First-principles data

formula & space group & case & functional & remark & result & experimental value \\
\hline
EuMg2H6 & P4/mmm & - & BEEF-vdW & - & calculated highest occupied to lowest unoccupied eigenvalue gap 0.000 eV & - \\
K2BaNpTe4 & P2/m, No. 10 & 237Np nuclear gamma resonance (NGR) spectrum & r2SCAN+rVV10 & - & isomer shift (IS) at the Np site relative to NpAl2 6 mm/s & - \\
Pb4Eu3BiO14 & R-3m, No. 166 & - & r2SCAN meta-GGA & - & VB effective density of states at 300 K 4.3e+19 per cm³; valence-band separation E_v1 − E_v2 within the VBM spin channel 0.05 eV; energy offset to the valence-band maximum of the other spin channel 0.28 eV & - \\
PbMoF6 & P312, No. 149 & -1.5% strain applied along the [0001] axis & DFT (PBEsol) & - & maximum spin magnetic moment on a single atom 1.648 μB; elastic strain energy 0.211 meV per atom; axial stress under uniaxial loading (tensile positive) -0.435 GPa & - \\
Ta2W4Mo & R-3m & +1.6% uniaxial strain along [0001], other dimensions held & r2SCAN meta-GGA & - & avg. NN distance r_NN 2.742 Å; d_min(Mo–first shell) 2.764 Å; d_max from Mo to its first coordination shell 2.802 Å & - \\
Ru5Si3 & P63/mcm, No. 193 & - & r2SCAN meta-GGA & - & interband imaginary permittivity ε″ at 3 eV 14; interband imaginary permittivity ε″ at 5 eV 8.4 & - \\
In2Se3 & C2/m & - & r2SCAN+rVV10 & - & heat of formation -0.59 eV per atom & In2Se3 (hexagonal): formation enthalpy = -343 kJ/mol \\
La5SnGe2 & Fmmm, No. 69 & neutral point defect V(Sn), calculated in a cell of 32 atoms & r2SCAN meta-GGA & - & mean outward displacement of first-shell atoms from the defect site 0.125 Å; maximum atomic displacement in the host lattice 0.263 Å & - \\
Bi2CuSbO6 & P21/c, No. 14 & - & r2SCAN with HSE06 band edges & - & n-type Fermi-level limit below the conduction band edge 1.93 eV & - \\
Cu2HgGeSTe3 & Cm, No. 8 & - & MACE-MPA-0 (machine-learned potential) & without LO-TO splitting & top zone-centre optical mode 271 cm⁻¹ & - \\
Ag3InTiSe4 & P-43m, No. 215 & - & r2SCAN and r2SCAN+rVV10 & - & electronic part of the relative permittivity (ε_el) 7.50; lattice contribution to the static dielectric constant 3.52; refraction index 2.74; birefringence 0.000; R (below E_g) 0.216; electronic polarizability α_e 40.6 Å³ per formula unit & - \\
ZrFeRhAl & F-43m, No. 216 & - & r2SCAN meta-GGA & - & electron effective mass for density of states calculations 3.1 m_e; effective density of states in the conduction band at 300 K 1.4e+20 per cm³; ΔE to next CB (same spin) 0.00 eV; hole mass 0.39 m_e; valence-band density-of-states effective mass 1.4 m_e; VB effective density of states at 300 K 4.3e+19 per cm³ & - \\